Simulation summary

## AgAsLu₂Se₂ [I4̄m2]
HSE06 hybrid DFT results
calculated band gap: 2.17 eV

## Al₄Co₅Fe [P4/mmm]
r2SCAN meta-GGA results
nearest neighbours (Fe–Co): 2.43 Å
nearest neighbours (Co–Al): 2.45 Å

## ordered Mg₀.₅Cd₀.₅O [Cm], Mg monovacancy (V_Mg), Wyckoff position 2a at (0, 0, 0), chemical potentials most favourable to the defect
r²SCAN with HSE06 band edges results
remark: further charges may be stable
formation energy with Fermi level at valence band top (charge +4): 4.18 eV
formation energy with Fermi level at valence band top (charge +2): 3.46 eV
formation energy with Fermi level at valence band top (charge +1): 4.15 eV
formation energy with Fermi level at valence band top (charge 0): 5.08 eV
formation energy with Fermi level at valence band top (charge -1): 5.44 eV
formation energy with Fermi level at valence band top (charge -2): 7.40 eV

## AlBe₂LiS₄ [I4̄2m]
r²SCAN+SOC results
valence split off energy: 0.086 eV
valence spin splitting: 0.00 meV
conduction spin splitting: 0.00 meV

## CdTa₈ [I4/mmm]
r2SCAN meta-GGA results
volume: 18.2 Å³/atom

## Y3Ir2In4 [P-6]
r2SCAN meta-GGA results
calculated band gap: 0.00 eV

## AuBi₃Pd₆ [C2/m]
r2SCAN meta-GGA results
permittivity at 633 nm (ε1): -4.7
permittivity at 633 nm (ε2): 20

## As₂CdF₁₃H [P2₁/c]
r2SCAN meta-GGA results
electron density of states mass: 0.72 m_e
effective density of conduction states at 300 K: 1.5e+19 per cm³
distance to the next conduction band: 0.98 eV
hole density of states mass: 25 m_e
effective density of valence states at 300 K: 3.1e+21 per cm³
distance to the next valence band: 0.00 eV

## Cr₂AlC (0001) deposited on rhombohedral InSe (0001)
r²SCAN+rVV10 results
shortest distance across: 2.30 Å
interface dipole: -0.50 eV

## KIn(C₂O₄)₂·4H₂O [I4₁/a]
r²SCAN+SOC results
valence spin splitting: 0.00 meV
valence spin splitting coefficient α: 0.00 eV Å
conduction spin splitting: 0.00 meV
conduction spin splitting coefficient α: 0.00 eV Å

## C₃OSe₄Y₈ [R3̄m]
r2SCAN meta-GGA results
electron phonon coupling lambda: 0.32
three lowest branches share of lambda: 7 %
superconducting temperature: 0.00 K
superconducting temperature anisotropic: 0.00 K
Sommerfeld coefficient with phonon enhancement: 13 mJ/(K² mol of formula units)
states of both spins at Fermi level: 0.26 per eV per atom

## alpha-CrF₄ [P4₂/mnm]
r²SCAN+U+rVV10 results
energy above hull: 10 meV/atom
density: 3.57 g/cm³
measured: CrF4 (amorphous): density = 2.89 g/cm³

## Ag₄Al₃GaSr₂ [P4̄m2]
r2SCAN meta-GGA results
bulk modulus: 62 GPa

## ordered Cd₀.₇₅Hg₀.₂₅S [Amm2]
HISS results
calculated smallest direct gap: 2.015 eV

## Al2Se3 [R-3]
sX-LDA results
calculated smallest direct gap: 1.685 eV
measured: Al2Se3 (wurtzite, P63mc): band gap = 3.1 eV (298 K)

## CaGaIrSn [C2/m]
r2SCAN meta-GGA results
unscreened plasma energy of free electrons: 4.44 eV
least unscreened plasma energy over polarisations: 3.24 eV
lowest plasmon: 14.10 eV
plasmonic quality −ε1/ε2 at 633 nm: 0.23
sunlight absorbed by an opaque piece: 45 %
daylight through a 10 nm film: 35 %

## La4GaBiN [Cmcm]
r²SCAN+rVV10 results
colour CIELAB (L*): 70
colour CIELAB (a*): -1
colour CIELAB (b*): 1
colour CIELAB (C*): 1

## Mo contact to CdTe (001)
r²SCAN with HSE06 band edges results
remark: this method failed a lab check: a barrier's change between two contacts on one III–V crystal; this method failed a lab check: a barrier's change between two nitrides or other such compounds on Si or Ge
electron barrier: 0.55 eV
hole barrier: 0.69 eV
measured: Mo on CdTe: Schottky barrier for holes = 0.51 eV (film, back contact of CdTe solar cell, highest value found, J-V-T)

## ZrSiS/1L-ZrS₂ junction
r²SCAN+rVV10 results
unrelaxed work of separation: 0.285 J/m²
spacing: 3.155 Å
work function of the contact: 4.874 eV
change of vacuum level on adding the sheet: 0.449 eV

## Sc2CoZn [Cmcm]
r2SCAN meta-GGA results
site moments (Sc): -0.22 μB
site moments (Co): 1.48 μB

## PbSi₅Sn₂ [P4̄2m], [001] axis strained uniaxially by -1.5%
GFN1-xTB (tight binding) results
lowest optical phonon at the zone centre (negative if imaginary): 26.49 cm⁻¹

## Cl₇SeTi₃ [P3], at 300 kelvin
r²SCAN+U+rVV10 results
median speed (heat carriers along the best direction): 1.9 km/s
median lifetime (heat carriers along the best direction): 10 ps

## Fe₂MgO₆Sn [R3]
r²SCAN+U results
net moment: 0.00 μB/atom

## La₂MgO₆Pd [P2₁/c], at 600 kelvin
r2SCAN meta-GGA results
median free path (heat carriers): 23 nm
median speed (heat carriers): 3.0 km/s
median lifetime (heat carriers): 7.3 ps